Calculated properties

Mg6Sn2Si [Immm]
functional: HSE06 + spin-orbit coupling
undoped Seebeck coefficient at 300 K: -144 μV K⁻¹
undoped Seebeck coefficient at 600 K: -126 μV K⁻¹
undoped Seebeck coefficient at 900 K: -114 μV K⁻¹

ScAg3Zn8 [P3m1]
functional: r2SCAN meta-GGA
unscreened plasma energy of the conduction electrons: 3.98 eV
unscreened plasma energy (minimum over polarisation directions): 3.61 eV
lowest plasmon energy: 11.16 eV
localised surface plasmon Q factor (−ε_1/ε_2) for 633 nm light: 0.40
solar energy absorption of an opaque layer: 34 %
T_lum (film thickness 10 nm): 20 %

Zr6IrN [P-1]
functional: r2SCAN meta-GGA
elastic tensor component C45: -1.6 GPa
elastic tensor component C46: 1.2 GPa
elastic tensor component C56: 6.9 GPa

Cu3In2GaTe6 [Cm]
functional: HSE06 hybrid DFT
D(E) averaged from about 0.4 eV below to about 0.4 eV above E_F: 0.058 states/eV per atom
energy of mixing ΔE_mix (reference states: CuGaTe2 and CuInTe2, both in space group R3m): -0.543 meV per atom

MnAlF5 [C2/c]
functional: r²SCAN+U
unsigned quadrupole coupling constant (QCC) of Al: 5.22 MHz
highest ν_NQR(Al): 1.42 MHz

BaZnS2 [Pnma], at 300 K
functional: r²SCAN+rVV10
κ_lat (a axis): 1.1 W/m-K
b-axis lattice thermal conductivity: 2.0 W/m-K
lattice thermal conductivity along the c axis: 1.2 W/m-K

K2Cd2OSe2 [C2/m]
functional: r²SCAN+rVV10
energy separation between the two highest valence bands: 0.01 eV

Ba2RhGa [R3m]
functional: r²SCAN+rVV10
G-modulus: 4 GPa
E: 12 GPa

CoPt5Bi [P4/mmm]
functional: r²SCAN + spin-orbit coupling
orbital moment of Co for c-axis magnetisation: 0.030 μ_B

SrNbO3 [I4/mcm]
functional: r2SCAN meta-GGA
strontium 4d density of states at the Fermi energy per eV per strontium atom: 0.043
niobium 4d density of states at the Fermi energy per eV per niobium atom: 1.00
oxygen 2p density of states at the Fermi energy per eV per oxygen atom: 0.056

Pnma MoO3(100) on P-4m2 AlGaAs2(100) [zincblende (110)]
functional: r²SCAN+rVV10 with HSE06 band edges
valence band offset ΔE_v (positive if lower in AlGaAs2): -2.96 eV
conduction band offset ΔE_c (positive if lower in AlGaAs2): -1.51 eV

Na2CuH3 [Cmce], Mg dopant on a Na site, 8f position, fractional coordinates 0, 0.15, 0.57, with the compound's decomposition products as reservoirs
functional: r²SCAN with HSE06 band edges
defect formation energy at the valence band maximum (q = +1): -0.95 eV

ZnPdRh2O6 [Cmmm]
functional: r2SCAN meta-GGA
formation energy from the elements: -0.9 eV/atom

SiO2 [P3221], Fe migration by the interstitial mechanism, α-quartz, charge +2, unpaired electrons: 4
functional: HSE06 hybrid DFT
energy barrier for migration along [0 0 1]: 0.09 eV

Ba4PbO5 [I4], biaxial ε_∥ = +3%, (001) plane
functional: SCAN+rVV10
calculated energy band gap: 2.8 eV

Fe2HfSnO6 [P1]
functional: r²SCAN+U shifted to the HSE06 gap
calculated optical absorption onset relative to E_g: 0.78 eV
E_onset (direct absorption, α = 10/μm): 4.93 eV
direct optical absorption coefficient α at λ = 589 nm: 0.00 per μm
photovoltaic efficiency limit of a 0.5 μm film from direct optical transitions: 2.2 %

Sc3Pd2Zn4 [C2/m]
functional: r2SCAN meta-GGA
spectral width of the indefinite-permittivity range: 0.00 eV
average imaginary part of the interband relative permittivity (800–2500 nm): 34

K2LaPuO4 [P2/m]
functional: r²SCAN+U
distance to the convex hull: 2 meV per atom
calculated density: 6.05 g/cm^3

VW3C2N2 [P3m1]
functional: PET-OMat-S (machine-learned potential)
elastic stiffness c44: 228.1 GPa
ν_VRH: 0.233
isotropic aggregate V_P: 7.010 km s⁻¹
polycrystalline shear wave velocity: 4.134 km s⁻¹
Debye characteristic temperature from elastic data: 630.6 K

Gd10S19 [P42/n]
functional: r2SCAN meta-GGA
number of electrons in occupied 5d states per Gd atom: 1.8
number of electrons in occupied 4f states per Gd atom: 7.1
gadolinium 4f band centre (filled states only, valence band top at zero): -4.93 eV
number of electrons in occupied 3p states per S atom: 4.5
sulfur 3p band centre (filled states only, valence band top at zero): -2.89 eV

PtZn5Co3 [Imm2]
functional: DFT (PBEsol)
net spin moment: 0.3 μB/atom

Sn2Ge11Si3 [Pm], neutral Si-on-Ge antisite (site 5 of 11), 32-atom cell, from the pure elements
functional: DFT-LDA
formation energy: 0.1 eV

Zn2ScAlSe5 (0001) surface [R3m]
functional: r²SCAN+rVV10
remark: may be polar
surface energy per unit area: 0.4 J/m2

wurtzite GaN, Li dopant on a Ga site
functional: HSE06 hybrid DFT
(-1/-2) double acceptor level above the valence band: 1.14 eV
(-1/-2) double acceptor level below the conduction band: 2.06 eV

monolayer PbI2 stacked on monolayer BiBrTe
functional: r²SCAN+rVV10
areal binding energy: 9.43 meV/Å²
van der Waals gap: 3.755 Å
dipole-induced potential step at the interface: -0.038 eV

Mn2NiPtSb2 [R3m]
functional: r2SCAN meta-GGA
Bader partial charge averaged over Mn sites: 0.88 e
Bader partial charge averaged over Ni sites: -0.59 e
Bader partial charge averaged over Pt sites: -1.32 e
Bader partial charge averaged over Sb sites: 0.08 e

Sr3Al4Si2 [C2/m]
functional: r2SCAN meta-GGA
elastic tensor component C11: 87.4 GPa
elastic tensor component C12: 24.6 GPa
elastic tensor component C13: 26.0 GPa
elastic tensor component C22: 133 GPa
elastic tensor component C23: 30.1 GPa
elastic tensor component C33: 104 GPa

Y3VO6 [Cmc21], temperature: 300
functional: Boltzmann equation in r²SCAN
r2SCAN average phonon linewidth-to-frequency ratio at 300 K: 2.2 %
fraction of the phonon thermal conductivity carried by interband tunneling at 300 K (r2SCAN BTE): 10.84 %

Sc5WRu6 [Cmmm]
functional: r2SCAN meta-GGA
reflection dip wavelength λ_dip: 410 nm
dip reflectivity R_dip: 48 %

SrC2 [Immm]
functional: r2SCAN meta-GGA
formation energy from the elements: -0.1 eV/atom
observed: SrC2 (I4/mmm): formation enthalpy = -18 kcal/mol (298 K)

Ba2BiCuO6 [I4/mmm]
functional: r2SCAN meta-GGA
number of electrons in occupied 3d states per Cu atom: 9.0
copper 3d band centre (filled states only, Fermi level at zero): -2.87 eV
number of electrons in occupied 2p states per O atom: 5.1
oxygen 2p band centre (filled states only, Fermi level at zero): -2.10 eV

Sr4RhO6 [R-3c]
functional: r2SCAN meta-GGA
number of electrons in occupied 4d states per Rh atom: 7.0
rhodium 4d band centre (filled states only, valence band top at zero): -3.36 eV
number of electrons in occupied 2p states per O atom: 5.2
oxygen 2p band centre (filled states only, valence band top at zero): -2.62 eV